With DFT (r2SCAN), we obtain for SrHoNiH5 [P21/m] a mass density of 5.99 g/cm^3 and an energy relative to competing phases of 29 meV per atom. With r²SCAN+rVV10, we obtain for KPa3O8 (potassium protactinium oxide) [R-3m] a mass density of 8.39 g/cm^3, an energy relative to competing phases of 80 meV per atom and an E_coh per atom of 7.31 eV/atom. Calculations on Fe2NiRhAs8 (iron nickel rhodium arsenide) [P-1] with DFT (r2SCAN) yield a mass density of 7.50 g/cm^3, an energy relative to competing phases of 15 meV per atom, an E_coh per atom of 3.81 eV/atom and a DOS at the Fermi level of 0.14 per eV per atom. With r²SCAN+rVV10, we obtain for Ru2CuOI6 [C2/m] a mass density of 5.65 g/cm^3, an energy relative to competing phases of 110 meV per atom and an E_coh per atom of 3.12 eV/atom. Calculations on Co2AlB2 (cobalt aluminum boride) [Pmmm] with DFT (r2SCAN) yield a mass density of 6.21 g/cm^3, an energy relative to competing phases of 126 meV per atom, an E_coh per atom of 5.29 eV/atom and a DOS at the Fermi level of 0.36 per eV per atom. Calculations on spinel V2MgO4 with SCAN yield a mass density of 4.27 g/cm^3. As measured, it has a density of 4.246 g/cm³ (spinel, X-ray density). With r²SCAN+U, we obtain for BiWO2 (bismuth tungsten oxide) [R-3m] a mass density of 10.7 g/cm^3. Calculations on ScSeBr [Pmmn] with r²SCAN+rVV10 yield a mass density of 4.23 g/cm^3, an energy relative to competing phases of 2 meV per atom and an E_coh per atom of 4.76 eV/atom.